rev-vdW-DF2 predicts that ZrCuGa in P-6m2 has a volume of the unit cell (6 atoms) of 99.07 Å³ and a volume per atom of 16.51 Å³.

r2SCAN+D3(BJ) gives C5H6N2O5 in P-1 a volume of the unit cell (Z = 2) of 322.7 Å³.

AM05 gives Sr2Bi2O5 in Pnma a volume of the unit cell (36 atoms) of 683.3 Å³.

r²SCAN gives the Ni-Bi compound Ni<sub>3</sub>Bi in #194 a volume of the unit cell of 110.8 Å³, a number of atoms in the cell of 8 and a volume per atom of 13.85 Å³.

MACE-MPA-0 (machine-learned potential) predicts that CuGaBS<sub>4</sub> in #82 has a volume of the unit cell (14 atoms) of 249.5 Å³.

r²SCAN predicts that Li<sub>6</sub>BeO<sub>4</sub> (lithium beryllium oxide) in #50 has a volume of the unit cell (22 atoms) of 172.9 Å³ and a volume per atom of 7.860 Å³.

r²SCAN predicts that PuO(CO3) in P63/mmc has a volume of the unit cell of 178.7 Å³, a number of formula units Z of 2 and a volume per atom of 14.89 Å³.

r2SCAN+rVV10 predicts that SnGeSe<sub>2</sub> in #11 has a volume of the unit cell of 204.7 Å³ and a number of atoms in the cell of 8.